Simulation summary

YAgKCl₅ [C2/c, monoclinic]; r2SCAN+rVV10; Ag–Cl nearest-neighbor distance 2.55 Å; Y–Cl nearest-neighbor distance 2.61 Å; K–Cl nearest-neighbor distance 3.04 Å
PtK₂C₆N₆ [P3̄1m, trigonal], point defect Ga_C, 1 in 18; HSE06 (remark: doubtful); calculated widest band gap in the vicinity of the Fermi level 2.598 eV